Calculated properties

We ran PBEsol on GaBP2 (space group P3m1) (-2% biaxial strain in the (0001) plane) and found that its relative change in the (0001) interplanar spacing is 0.609 %.
We ran PBEsol on beta-strontium cyanamide (+0.8% (0001) biaxial strain) and found that its relative change in the (0001) interplanar spacing is -0.528 %.
We ran r2SCAN on CaZn2Sb2 (space group P-3m1) (-1% biaxial strain in the (0001) plane) and found that its relative change in the (0001) interplanar spacing is 0.627 %.
We ran PBEsol on ordered ZnS₀.₅Te₀.₅ (space group P3m1) (-1% (0001) biaxial strain) and found that its relative change in the (0001) interplanar spacing is 0.595 %.
We ran r2SCAN on ordered Si₀.₅Ge₀.₅ (space group P-3m1) (+1% (0001) biaxial strain) and found that its relative change in the (0001) interplanar spacing is -0.247 %.
When ordered In₀.₅Al₀.₅P (space group P3m1) (+1.6% (0001) biaxial strain) is calculated with PBEsol, the relative change in the (0001) interplanar spacing is -0.823 %.
We ran PBEsol on InGaN2 (space group P3m1) (+1.2% biaxial strain in the (0001) plane) and found that its relative change in the (0001) interplanar spacing is -0.735 %.
When ScAlN2 (space group R-3m) (-1.6% biaxial strain in the (0001) plane) is calculated with PBEsol, the relative change in the (0001) interplanar spacing is 0.593 %.
When Cd₂PCl (space group R3m) (+2.4% (0001) biaxial strain) is calculated with PBEsol, the relative change in the (0001) interplanar spacing is -1.985 %.
We ran PBEsol on delafossite AgInO2 (space group R-3m) (+1.2% biaxial strain in the (0001) plane) and found that its relative change in the (0001) interplanar spacing is -0.684 %.
We ran PBEsol on MgZnSe2 (space group P3m1) (+2% biaxial strain in the (0001) plane) and found that its relative change in the (0001) interplanar spacing is -1.561 %.
We ran PBEsol on 2H-aluminum nitride (-0.75% (0001) biaxial strain) and found that its relative change in the (0001) interplanar spacing is 0.443 %.
When PdTe2 (space group P-3m1) (+2.4% biaxial strain in the (0001) plane) is calculated with PBEsol, the relative change in the (0001) interplanar spacing is -2.856 %.
We ran r2SCAN on rhombohedral germanium monotelluride (+2.4% (0001) biaxial strain) and found that its relative change in the (0001) interplanar spacing is -2.344 %.
We ran rev-vdW-DF2 on graphite (carbon) (space group P6₃/mmc) (-1.2% (0001) biaxial strain) and found that its relative change in the (0001) interplanar spacing is -0.242 %.
We ran PBEsol on NiAs-type palladium monotelluride (+0.75% (0001) biaxial strain) and found that its relative change in the (0001) interplanar spacing is -0.710 %.
We ran PBEsol on wurtzite MgSe (space group P63mc) (-1% biaxial strain in the (0001) plane) and found that its relative change in the (0001) interplanar spacing is 1.026 %.
We ran PBEsol on hexagonal tungsten carbide (space group P-6m2) (+2% (0001) biaxial strain) and found that its relative change in the (0001) interplanar spacing is -0.716 %.
We ran PBEsol on O3-NaRhO₂ (-1.5% (0001) biaxial strain) and found that its relative change in the (0001) interplanar spacing is 1.428 %.
We ran r²SCAN+D3(BJ) on ordered SnS₀.₅Se₁.₅ (space group P-3m1) (-0.5% (0001) biaxial strain) and found that its relative change in the (0001) interplanar spacing is 0.424 %.
We ran PBEsol on MgZnO2 (space group P3m1) (-0.75% biaxial strain in the (0001) plane) and found that its relative change in the (0001) interplanar spacing is 0.855 %.